1. cubic Hf₂MnRh [#225], (110) slab, 9.0 Å film: EV93 electronic DOS in a window of about ±0.2 eV centered on the Fermi energy 0.728 states/eV per atom, degree of spin polarisation around EF -45.37 %, maximum site-projected spin moment 2.673 Bohr magnetons
2. orthorhombic Al₂GaLaPd [#44]: r²SCAN electronic DOS in a window of about ±0.2 eV centered on the Fermi energy 0.438 states/eV per atom
3. monoclinic MoNb [#12]: GGA-PBEsol electronic DOS in a window of about ±0.2 eV centered on the Fermi energy 0.630 states/eV per atom, polycrystalline shear modulus in the Voigt-Reuss-Hill approximation 83.11 GPa, aggregate Young's modulus Y (VRH) 222.5 GPa, Poisson's ratio (Hill) 0.339, aggregate compressional wave velocity VP 5.954 km s⁻¹, transverse wave speed cT in a polycrystalline solid 2.941 km s⁻¹
4. tetragonal C₄Cr₄Y [#87]: GGA-PBEsol electronic DOS in a window of about ±0.2 eV centered on the Fermi energy 0.844 states/eV per atom, degree of spin polarisation around EF 2.33 %, maximum site-projected spin moment 0.075 Bohr magnetons
5. AuPt₄, (101) film, about 10 Å thick ({531} on the underlying cubic axes), with Ni for the outermost Pt: GGA-PBEsol electronic DOS in a window of about ±0.2 eV centered on the Fermi energy 1.438 states/eV per atom, degree of spin polarisation around EF -22.82 %, maximum site-projected spin moment 0.833 Bohr magnetons
6. Ta2WB6 [R-3m], +1% uniaxial strain along [11-20]: LAK electronic DOS in a window of about ±0.2 eV centered on the Fermi energy 0.347 states/eV per atom
7. TiMn4In [F-43m]: GGA-PBEsol electronic DOS in a window of about ±0.2 eV centered on the Fermi energy 1.312 states/eV per atom, degree of spin polarisation around EF 37.73 %, polycrystalline shear modulus in the Voigt-Reuss-Hill approximation 49.18 GPa, aggregate Young's modulus Y (VRH) 136.6 GPa, c11 291.7 GPa, c12 162.3 GPa
8. trigonal Re₃TaTi₂ [#156]: r2SCAN+D3(BJ)+SOC electronic DOS in a window of about ±0.2 eV centered on the Fermi energy 0.643 states/eV per atom
9. orthorhombic Ge₂Lu₂Zn [#71]: r²SCAN electronic DOS in a window of about ±0.2 eV centered on the Fermi energy 0.602 states/eV per atom, polycrystalline shear modulus in the Voigt-Reuss-Hill approximation 47.48 GPa, aggregate Young's modulus Y (VRH) 120.7 GPa, Poisson's ratio (Hill) 0.271, aggregate compressional wave velocity VP 4.012 km s⁻¹, transverse wave speed cT in a polycrystalline solid 2.248 km s⁻¹
10. trigonal Gd₂InPd₆ [#164]: HSE (remark: doubtful) electronic DOS in a window of about ±0.2 eV centered on the Fermi energy 0.277 states/eV per atom
11. orthorhombic Co₅MoTi₆ [#65], (010) slab, 12.5 Å film: vdW-DF-C09 electronic DOS in a window of about ±0.2 eV centered on the Fermi energy 0.769 states/eV per atom
12. Be4ZnTe5 [R-3m]: r²SCAN electronic DOS in a window of about ±0.2 eV centered on the Fermi energy 0.299 states/eV per atom
13. tetragonal CoCu₂ [#139]: LDA (VWN) electronic DOS in a window of about ±0.2 eV centered on the Fermi energy 0.892 states/eV per atom, avg. Fermi velocity vF 3.331 10⁵ m/s, degree of spin polarisation around EF -58.96 %, maximum site-projected spin moment 1.519 Bohr magnetons
14. rhombohedral AsGa₂N₄Sb₃ [#160], on the lattice of In3Ga2N4As: HSE12s (remark: doubtful) electronic DOS in a window of about ±0.2 eV centered on the Fermi energy 0.169 states/eV per atom
15. monoclinic AuZn₅ [#11], (010) slab, 16.0 Å film: AM05 electronic DOS in a window of about ±0.2 eV centered on the Fermi energy 0.288 states/eV per atom
16. Ti2NbVSi4 [Pmmm], -4.5% biaxial strain in the (010) plane, other dimensions held: TPSS electronic DOS in a window of about ±0.2 eV centered on the Fermi energy 0.460 states/eV per atom
17. RhCo2Ni [Pmm2]: rMS-RPBEl electronic DOS in a window of about ±0.2 eV centered on the Fermi energy 0.737 states/eV per atom, avg. Fermi velocity vF 3.509 10⁵ m/s, degree of spin polarisation around EF -34.23 %, maximum site-projected spin moment 1.956 Bohr magnetons
18. orthorhombic CoFeNiV [#47]: r²SCAN (remark: doubtful) electronic DOS in a window of about ±0.2 eV centered on the Fermi energy 0.438 states/eV per atom, avg. Fermi velocity vF 3.473 10⁵ m/s, degree of spin polarisation around EF -87.95 %, polycrystalline shear modulus in the Voigt-Reuss-Hill approximation 110.6 GPa, aggregate Young's modulus Y (VRH) 276.2 GPa, maximum site-projected spin moment 2.531 Bohr magnetons
19. Hf6GaP2 [P-62m], (10-10) surface, 12.3 Å film: HISS electronic DOS in a window of about ±0.2 eV centered on the Fermi energy 0.473 states/eV per atom
20. AgPtCu4 [F-43m]: r²SCAN electronic DOS in a window of about ±0.2 eV centered on the Fermi energy 0.375 states/eV per atom, direction-averaged ωp 5.985 eV, (ρλ)_avg over directions 10.18 10⁻¹⁶ Ω m²
21. cubic CoGeMnRh [#216], +2% uniaxial strain along [111]: DFT-LDA electronic DOS in a window of about ±0.2 eV centered on the Fermi energy 0.379 states/eV per atom, avg. Fermi velocity vF 4.622 10⁵ m/s, degree of spin polarisation around EF 36.12 %, maximum site-projected spin moment 3.270 Bohr magnetons, spin-orbit-induced magnetic anisotropy energy (positive for an easy axis) 0.022 meV/atom, magnetocrystalline anisotropy energy density (positive for an easy axis) 0.283 MJ/m³
22. monoclinic HfSTe₅Zr₂ [#8], -1% biaxial strain in the (001) plane: r2SCAN+D3(BJ) electronic DOS in a window of about ±0.2 eV centered on the Fermi energy 0.177 states/eV per atom, energy relative to the unstrained structure 1.097 meV/atom, mean in-plane stress σ∥ (positive = tensile) -0.539 GPa
23. rhombohedral CoIr₃W₂ [#166]: HSE (remark: not the ground state) electronic DOS in a window of about ±0.2 eV centered on the Fermi energy 0.611 states/eV per atom, degree of spin polarisation around EF 0.59 %, maximum site-projected spin moment 1.957 Bohr magnetons
24. hexagonal Mg₂Zn₆Zr [#191]: BEEF-vdW electronic DOS in a window of about ±0.2 eV centered on the Fermi energy 0.474 states/eV per atom